DFT results

ScMn3C2 (Amm2)
functional: r2SCAN
D(E_F): 0.53 per eV per atom

orthorhombic Ga4NiGd (Cmcm)
functional: r2SCAN
D(E_F): 0.31 per eV per atom

tetragonal Ni15Mn4Nb (P4/mmm)
functional: r2SCAN
D(E_F): 0.47 per eV per atom

Fe6GaSi (P4/mmm)
functional: r2SCAN
D(E_F): 0.42 per eV per atom

monoclinic Sc6Ge2SiSe3 (C2/m)
functional: r2SCAN
D(E_F): 0.15 per eV per atom

rhombohedral CrP2S6 (R3)
functional: r2SCAN+rVV10
D(E_F): 0.65 per eV per atom

La4Mg5 (I4/mmm)
functional: r2SCAN
D(E_F): 0.73 per eV per atom

Y4ZnInO (Cmcm)
functional: r2SCAN
D(E_F): 0.45 per eV per atom

monoclinic Sn3Pd4Ca4 (C2/c)
functional: r2SCAN
D(E_F): 0.37 per eV per atom

tetragonal Tc2PuGe2C (P4/mmm)
functional: r2SCAN
D(E_F): 1.06 per eV per atom

tetragonal RhNi4Ca2Sb3 (P-4m2)
functional: r2SCAN
D(E_F): 0.79 per eV per atom

tetragonal RhMn4Zr5 (P4/mmm)
functional: r2SCAN
D(E_F): 0.92 per eV per atom

hexagonal Pt2Ni3La (P6/mmm)
functional: r2SCAN
D(E_F): 0.65 per eV per atom

YbV(AsO4)2 (C2/m)
functional: r2SCAN+U
D(E_F): 0.55 per eV per atom

tetragonal Sn2Pd7Y (I4/mmm)
functional: r2SCAN
D(E_F): 0.33 per eV per atom

trigonal Ga2Rh3Fe (P-3m1)
functional: r2SCAN
D(E_F): 0.54 per eV per atom

Hf3NbN (Pm-3m)
functional: r2SCAN
D(E_F): 0.51 per eV per atom

triclinic Ni4CuLa5Sr5O20 (P1)
functional: r2SCAN+U
D(E_F): 0.016 per eV per atom

hexagonal Co3DyB2 (P6/mmm)
functional: r2SCAN
D(E_F): 0.32 per eV per atom

orthorhombic Cu3Ge (Imm2)
functional: r2SCAN
D(E_F): 0.25 per eV per atom

Ca3In3SnBi2 (P-62m)
functional: r2SCAN+rVV10
D(E_F): 0.44 per eV per atom

hexagonal NiTi2As2 (P63/mmc)
functional: r2SCAN
D(E_F): 0.27 per eV per atom

hexagonal Ni2La (P6/mmm)
functional: r2SCAN
D(E_F): 0.43 per eV per atom

tetragonal Ga2CuRu (P4/mmm)
functional: r2SCAN
D(E_F): 0.29 per eV per atom

tetragonal In8CuCa2 (P4/mmm)
functional: r2SCAN
D(E_F): 0.40 per eV per atom

orthorhombic Al2Pt3Rh (Pmc21)
functional: r2SCAN
D(E_F): 0.41 per eV per atom

tetragonal Pd4Ti (I4/m)
functional: r2SCAN
D(E_F): 1.00 per eV per atom

trigonal Ag2Pt4Pd3 (P3m1)
functional: r2SCAN
D(E_F): 1.02 per eV per atom

orthorhombic Al9Ir2Y3 (Immm)
functional: r2SCAN
D(E_F): 0.24 per eV per atom

tetragonal CuMgGe (I4/mmm)
functional: r2SCAN
D(E_F): 0.24 per eV per atom

W13Mn3 (Amm2)
functional: r2SCAN
D(E_F): 0.47 per eV per atom

Sc12In3Ga (P4/mmm)
functional: r2SCAN
D(E_F): 0.62 per eV per atom